Computed values

Formula & Symmetry & Functional & Remark & Result \\
\hline
rhombohedral K3SbS3 (potassium thioantimonite) & #160 & r2SCAN meta-GGA & - & conventional cell volume (hexagonal axes) 645.8 Å³; number of atoms in the cell 21 \\
cubic sodium potassium titanium sulfide NaK3TiS4 & #215 & PET-MAD-S 1.6 (machine-learned potential) & - & conventional cell volume (9 atoms) 399.5 Å³ \\
Fr9Bi2Sb & Immm & r2SCAN meta-GGA & - & conventional cell volume (Z = 2) 1306 Å³ \\
cubic ZrIrPdAl intermetallic & #216 & OFR2 & - & conventional cell volume 255.9 Å³; number of formula units Z 4 \\
beta-AgMgSb & - & DFT (PBE) & - & conventional cell volume 136.5 Å³; number of atoms in the cell 6 \\
monoclinic lithium magnesium manganese telluride LiMgMnTe3 & #8 & r2SCAN meta-GGA & - & conventional cell volume 379.9 Å³; number of atoms in the cell 12 \\
CsCl-type silver chloride & - & WC & - & conventional cell volume 37.07 Å³; number of atoms in the cell 2 \\
orthorhombic Zr3GeO & #63 & r2SCAN meta-GGA & - & conventional cell volume (20 atoms) 335.8 Å³ \\
orthorhombic Cd2Ag3 intermetallic & #71 & PET-OMat-S (machine-learned potential) & - & conventional cell volume 191.0 Å³; number of atoms in the cell 10; volume per atom 19.10 Å³ \\
tetragonal Pr24Mg7Bi intermetallic & #123 & r2SCAN meta-GGA & - & conventional cell volume (Z = 1) 1040 Å³ \\
orthorhombic ScCoPd intermetallic & #74 & MACE-MPA-0 (machine-learned potential) & - & conventional cell volume 187.8 Å³; number of atoms in the cell 12 \\
hexagonal FeB2 (iron diboride) & #191 & rVV10 & - & conventional cell volume 21.93 Å³; number of atoms in the cell 3; volume per atom 7.310 Å³ \\
TiSeS2 & P21/m & rev-vdW-DF2 & - & conventional cell volume 153.5 Å³; number of atoms in the cell 8 \\
TaZnTl2 & P4/mmm & MACE-MPA-0 (machine-learned potential) & - & conventional cell volume (4 atoms) 79.54 Å³ \\
trigonal WVS3Te & #156 & HSE06+D3(BJ) & - & conventional cell volume 108.3 Å³; number of atoms in the cell 6 \\
trigonal Pd5Hg intermetallic & #156 & SevenNet-0 (machine-learned potential) & - & conventional cell volume (12 atoms) 197.6 Å³ \\
tetragonal lanthanum cobalt arsenide LaCo2As2 & #129 & r2SCAN meta-GGA & - & conventional cell volume 167.0 Å³; number of formula units Z 2 \\
orthorhombic AlBAs2 & #25 & rev-vdW-DF2 & - & conventional cell volume (Z = 2) 173.9 Å³; volume per atom 21.74 Å³ \\
cubic TmCd3 intermetallic & #221 & LDA+U & - & conventional cell volume 89.27 Å³; number of atoms in the cell 4 \\
rhombohedral silver bromide AgBr3 & #166 & GFN1-xTB (tight binding) & - & conventional cell volume (hexagonal axes, Z = 3) 377.9 Å³ \\
hexagonal ScN (scandium nitride) & #187 & DFT (PBEsol) & - & conventional cell volume (Z = 1) 22.98 Å³ \\
tetragonal Ti4MoPt intermetallic & #123 & r2SCAN+rVV10 & - & conventional cell volume (6 atoms) 95.15 Å³ \\
La3Rh3SnSb2 & Amm2 & DFT (PBEsol) & - & conventional cell volume 399.8 Å³; number of atoms in the cell 18; volume per atom 22.21 Å³ \\
tetragonal CuCo2Al3 intermetallic & #123 & HISS & - & conventional cell volume 69.69 Å³; number of atoms in the cell 6 \\
orthorhombic lithium mercury oxide Li2Hg4O3 & #42 & r2SCAN meta-GGA & - & conventional cell volume (Z = 4) 635.4 Å³ \\
rhombohedral MgCd2GeTe2Se2 & #160 & r2SCAN+rVV10 & - & conventional cell volume (hexagonal axes, Z = 6) 1389 Å³; volume per atom 28.93 Å³ \\
clinopyroxene magnesium metagermanate & - & r2SCAN meta-GGA & - & conventional cell volume (40 atoms) 434.8 Å³ \\
orthorhombic Cs2SnBr3I3 & #42 & PET-MAD-S 1.6+D3(BJ) (machine-learned potential) & - & conventional cell volume 1414 Å³; number of atoms in the cell 36 \\
IrSeI & P213 & optB86b-vdW & - & conventional cell volume (12 atoms) 261.8 Å³ \\
rhombohedral barium strontium arsenide BaSr5As3 & #148 & r2SCAN meta-GGA & - & conventional cell volume (hexagonal axes, 216 atoms) 7456 Å³ \\
hexagonal ZrPtAl intermetallic & #189 & rSCAN & doubtful: it relaxed to a cell whose proportions differ from the given one's by over 8% & conventional cell volume 159.3 Å³; number of formula units Z 3 \\
tetragonal TaNbAu8Ag2 intermetallic & #123 & DFT (PBEsol) & - & conventional cell volume 202.8 Å³; number of formula units Z 1 \\